* amorphous Si0.56Al0.3B0.14O1.78: r2SCAN+rVV10 (remark: a learned potential made the glass) average Z*(Al) 2.66 e, average Z*(B) 2.22 e, average Z*(O) -1.63 e, average Z*(Si) 3.19 e
* amorphous B0.45N0.4H0.15 (2.411 g/cc): r2SCAN+rVV10 (remark: a learned potential made the glass) average Z*(B) 1.82 e, average Z*(H) 0.01 e, average Z*(N) -2.09 e
* amorphous Sb20Ge14Se50Te16: r2SCAN+rVV10 (remark: a learned potential made the glass) average Z*(Ge) 2.49 e, average Z*(Sb) 2.87 e, average Z*(Se) -1.67 e, average Z*(Te) -0.54 e
* amorphous Si0.89Ca0.11O1.89: r2SCAN+rVV10 (remark: a learned potential made the glass) average Z*(Ca) 2.31 e, average Z*(O) -1.65 e, average Z*(Si) 3.22 e
* amorphous Ge39Se29Te32: r2SCAN+rVV10 (remark: a learned potential made the glass) average Z*(Ge) 2.18 e, average Z*(Se) -1.71 e, average Z*(Te) -1.09 e
* amorphous Ge22In13Se65: r2SCAN+rVV10 (remark: a learned potential made the glass) average Z*(Ge) 2.49 e, average Z*(In) 2.89 e, average Z*(Se) -1.42 e
* amorphous As30Ge11Si11Te48: r2SCAN+rVV10 (remark: a learned potential made the glass) average Z*(As) 0.22 e, average Z*(Ge) 2.05 e, average Z*(Si) 1.73 e, average Z*(Te) -1.00 e
* amorphous Ti62Zr38 oxide: r2SCAN+rVV10 (remark: a learned potential made the glass) average Z*(O) -2.65 e, average Z*(Ti) 5.16 e, average Z*(Zr) 5.53 e